Computed values

HSE06 hybrid DFT predicts that C on Si's site in amorphous La2Si2O7 (mean over sites) (remark: this method failed its lab check; a learned potential made the glass) has an effective on-site correlation energy U at charge -1 of -1.86 eV.
HSE06 hybrid DFT predicts that the Cu_{i} defect in melt-quenched amorphous ZrSiO4 (mean across sites) (remark: this method failed its lab check; a learned potential made the glass) has an effective on-site correlation energy U at charge +1 of 3.12 eV and an effective on-site correlation energy U at charge 0 of -0.22 eV.
HSE06 hybrid DFT gives the Sn_{In} defect in melt-quenched amorphous InGaZnO4 (mean across sites) (remark: this method failed its lab check; a learned potential made the glass; only 3 of 6 sites gave a value) an effective on-site correlation energy U at charge 0 of -1.02 eV.
HSE06 hybrid DFT gives the Cu_{i} defect in melt-quenched amorphous Zr2Al2O7 (mean across sites) (remark: this method failed its lab check; a learned potential made the glass; only 3 of 6 sites gave a value) an effective on-site correlation energy U at charge +1 of 2.71 eV and an effective on-site correlation energy U at charge 0 of -1.08 eV.